Calculated properties

Y2Sc3GaN6 in Pm by r²SCAN => volume of the conventional unit cell 146.8 Å³, number of formula units Z 1, volume per atom 12.24 Å³
tantalum niobium phosphide (TaNb2P3) in P2/m by PET-OMat-S (machine-learned potential) => volume of the conventional unit cell 198.2 Å³, number of formula units Z 2, volume per atom 16.52 Å³
HfTiCN in P3m1 by GGA-PBE => volume of the conventional unit cell 44.64 Å³, number of formula units Z 1
Li2HfZnIn2 in I4mm by OFR2 => volume of the conventional unit cell 421.8 Å³, number of formula units Z 4
CoAl intermetallic in P63/mmc by GGA-PBEsol => volume of the conventional unit cell (Z = 2) 47.65 Å³, volume per atom 11.91 Å³
SiSeS in P21/c by optB86b-vdW => volume of the conventional unit cell (12 atoms) 298.8 Å³, volume per atom 24.90 Å³
rocksalt CaO in Fm-3m by r²SCAN => volume of the conventional unit cell (8 atoms) 111.1 Å³, volume per atom 13.89 Å³
AlGaGe2Se2 in P2/m by rVV10 => volume of the conventional unit cell 304.4 Å³, number of formula units Z 2
tin oxide (Sn2O3) in R-3 by rev-vdW-DF2 => volume of the conventional unit cell (hexagonal axes) 520.8 Å³, number of atoms in the cell 30
Lu7P3S6 in P-31m by r²SCAN => volume of the conventional unit cell (Z = 1) 366.7 Å³
hafnium zirconium vanadium nitride (Hf2ZrVN4) in Cmmm by PET-OMat-S (machine-learned potential) => volume of the conventional unit cell 178.7 Å³, number of formula units Z 2, volume per atom 11.17 Å³
ScZrRu intermetallic in Ima2 by r²SCAN => volume of the conventional unit cell 239.8 Å³, number of atoms in the cell 12, volume per atom 19.98 Å³
NaLiMnBr2Cl2 in Pm by HSE => volume of the conventional unit cell 343.1 Å³, number of atoms in the cell 14
MoF6 in R-3 by vdW-DF2 => volume of the conventional unit cell (hexagonal axes, Z = 3) 276.4 Å³
K3TeSeSBr in Pm by r²SCAN => volume of the conventional unit cell (Z = 1) 241.4 Å³, volume per atom 34.48 Å³
ordered Hf0.5Zr0.5S2 in P-3m1 by PBE+D3(BJ) => volume of the conventional unit cell 259.8 Å³, number of atoms in the cell 12
α-Ga2O3 in R-3c by GGA-PBE => volume of the conventional unit cell (hexagonal axes) 305.5 Å³, number of atoms in the cell 30
TiSe in Pnma by r²SCAN => volume of the conventional unit cell (8 atoms) 141.7 Å³, volume per atom 17.71 Å³
rocksalt PbSe by rev-vdW-DF2 => volume of the conventional unit cell 234.4 Å³, number of atoms in the cell 8, volume per atom 29.30 Å³
LiIn intermetallic in Pm-3m by PET-OMat-S (machine-learned potential) => volume of the conventional unit cell (2 atoms) 39.52 Å³
Fe7Pt6 in R-3m by MEAM (force field) => volume of the conventional unit cell (hexagonal axes, 39 atoms) 513.0 Å³
Cu3VTe3Se in R3m by HSE => volume of the conventional unit cell (hexagonal axes) 616.8 Å³, number of atoms in the cell 24
defect chalcopyrite ZnGa2Se4 by rev-vdW-DF2 => volume of the conventional unit cell 338.9 Å³, number of atoms in the cell 14
magnesium scandium titanium sulfide (Mg2ScTi3S8) in R-3m by r²SCAN => volume of the conventional unit cell (hexagonal axes, 42 atoms) 854.3 Å³, volume per atom 20.34 Å³
Ti4AlGe6Si in I-4m2 by r²SCAN => volume of the conventional unit cell (Z = 2) 376.6 Å³
RuCu2Al intermetallic in F-43m by PET-OMat-S (machine-learned potential) => volume of the conventional unit cell 206.1 Å³, number of formula units Z 4
VAgAl2 in P4/mmm by GGA-PBEsol => volume of the conventional unit cell (4 atoms) 59.73 Å³
magnesium aluminum oxide (MgAl2O4) in Cmcm by MACE-MPA-0+D3(BJ) (machine-learned potential) => volume of the conventional unit cell 241.5 Å³, number of formula units Z 4
Ir4CuPd3 intermetallic in C222 by PET-OMat-S (machine-learned potential) => volume of the conventional unit cell 230.4 Å³, number of atoms in the cell 16, volume per atom 14.40 Å³
cobalt nickel silicide (CoNi2Si6) in Cmcm by GFN1-xTB (tight binding) (remark: doubtful: it relaxed to a cell whose proportions differ from the given one's by over 8%) => volume of the conventional unit cell 529.4 Å³, number of atoms in the cell 36
rhombohedral Bi in R-3m by MACE-MPA-0 (machine-learned potential) => volume of the conventional unit cell (hexagonal axes, 6 atoms) 221.8 Å³, volume per atom 36.97 Å³
TiSiO4 in I-4m2 by PBEsol+U => volume of the conventional unit cell (Z = 2) 121.7 Å³